Computed values

Formula; Space group; Method; Result
Y2Sc2ZrP3; Pnma; r2SCAN+rVV10; unit cell volume (32 atoms) 642.9 Å³
ScGaInAlN4; Pm; hybrid DFT (HSE06); "unit cell volume 102.3 Å³; number of atoms in the cell 8; volume per atom 12.78 Å³"
CrFeH; Pmma; PET-MAD-S 1.6 (machine-learned potential); "unit cell volume 46.21 Å³; number of atoms in the cell 6"
Li5BiO; P2_1/c; DFT (r2SCAN); "unit cell volume 486.1 Å³; number of formula units Z 4; volume per atom 17.36 Å³"
BST50; I4mm; PW91; unit cell volume (20 atoms) 256.3 Å³
VIrRhCo; P2/m; DFT (PBEsol); unit cell volume (4 atoms) 49.99 Å³
NaSeO2Cl; P2_1/m; DFT (r2SCAN); "unit cell volume 169.9 Å³; number of formula units Z 2"
Ag4ClI3; P3m1; DFT (LDA); "unit cell volume 219.9 Å³; number of formula units Z 1; volume per atom 27.48 Å³"
BaSrGe; F-43m; MS2; "unit cell volume 483.2 Å³; number of atoms in the cell 12"
NbSn3Se8; P-6m2; PBE+D3(BJ); "unit cell volume (Z = 1) 280.5 Å³; volume per atom 23.37 Å³"
Mg2MnIn3S8; C2/m; DFT (r2SCAN); "unit cell volume (28 atoms) 610.4 Å³; volume per atom 21.80 Å³"
InAlAsSb; Pm; DFT (PBE); "unit cell volume 237.8 Å³; number of atoms in the cell 8"
Ca2CuSbO4; P4/mmm; DFT (PBE); unit cell volume (Z = 1) 111.9 Å³
Mg3TiRh4; P4/mmm; PET-OMAD-S (machine-learned potential); "unit cell volume 115.3 Å³; number of atoms in the cell 8"
Zr3C; C2/m; HISS; unit cell volume (Z = 2) 153.5 Å³
HfZr3O8; P-4m2; PET-OMat-S (machine-learned potential); "unit cell volume 137.7 Å³; number of formula units Z 1"